omega-tantalum by EAM (force field) -> unit cell volume (3 atoms) 52.28 Å³, volume per atom 17.43 Å³
YBrCl2 (P1, no. 1) by DFT-LDA -> unit-cell volume 220.8 Å³, number of formula units Z 2
CsY36N36 (P4/mmm, no. 123) by r2SCAN+rVV10 -> unit cell volume 1238 Å³, number of formula units Z 1
BaCu2Se2 (Pnma) by BEEF-vdW -> unit cell volume 456.2 Å³, number of formula units Z 4
Cd (Fm-3m) by WC -> unit cell volume (4 atoms) 82.90 Å³
BAl5N6 (R32, no. 155) by MACE-MPA-0+D3(BJ) (machine-learned potential) -> unit cell volume (hexagonal axes) 342.0 Å³, number of atoms in the cell 36
Nb2CSi (P-6m2) by r2SCAN meta-GGA -> unit cell volume (Z = 1) 55.59 Å³
Sr4AuZn3 (Pmm2) by vdW-DF2 -> unit cell volume 252.3 Å³, number of atoms in the cell 8
VPt3 (P21/m) by MEAM (force field) -> cell volume 232.2 Å³, number of formula units Z 4, volume per atom 14.51 Å³
SrTiO3 (R3m) by rigid-ion Morse (force field) (remark: doubtful) -> volume of the conventional unit cell (hexagonal axes, Z = 3) 181.1 Å³
PaAgSbN (P4/nmm, no. 129) by r2SCAN meta-GGA -> unit cell volume 156.5 Å³, number of formula units Z 2, volume per atom 19.56 Å³
La2RhPdB2N2 (P-4m2, no. 115) by HSE06 hybrid DFT -> unit cell volume (8 atoms) 112.5 Å³
Ti4IrAg (P4/mmm, no. 123) by HSE06 hybrid DFT -> unit cell volume 97.59 Å³, number of atoms in the cell 6
HfV5CN5 (P3m1) by r2SCAN meta-GGA -> unit cell volume (Z = 1) 111.7 Å³, volume per atom 9.306 Å³
BaCdPCl (R3m, no. 160) by PET-MAD-S 1.6+D3(BJ) (machine-learned potential) -> unit cell volume (hexagonal axes) 343.9 Å³, number of formula units Z 3
In5AlAs6 (P3m1, no. 156) by r2SCAN meta-GGA -> unit-cell volume (12 atoms) 330.1 Å³